First-principles data

r²SCAN+rVV10 run on Ni3Th in No. 71 finished: DOS at EF = 0.882 per eV per atom
r²SCAN run on CrB-type AlHf finished: DOS at EF = 0.507 per eV per atom